crystal	symmetry	method	result
Rh₃Te₂	Ibam, no. 72	r2SCAN	mean Rh Bader volume 16.7 Å^3; mean Te Bader volume 20.7 Å^3
La2MgPt3Ga4	P-4m2	r2SCAN	mean La Bader volume 21.9 Å^3; mean Mg Bader volume 6.5 Å^3; mean Pt Bader volume 26.8 Å^3; mean Ga Bader volume 17.6 Å^3
BaRh₂(SeO₃)₄	P2/c, no. 13	r2SCAN	mean Ba Bader volume 24.5 Å^3; mean Rh Bader volume 12.0 Å^3; mean Se Bader volume 15.5 Å^3; mean O Bader volume 13.7 Å^3
C10H12CuN6S2	P21/c	r2SCAN+rVV10	mean Cu Bader volume 11.0 Å^3; mean C Bader volume 10.1 Å^3; mean N Bader volume 13.6 Å^3; mean H Bader volume 6.0 Å^3; mean S Bader volume 31.6 Å^3